Calculated properties

Formula & Symmetry & Theory & Formation energy from the elements [eV atom⁻¹] \\
\hline
Cd2B2O5 & P-1 & r2SCAN+rVV10 & -2.09 \\
CaBiHg2F7 & #1 & r2SCAN meta-GGA & -2.54 \\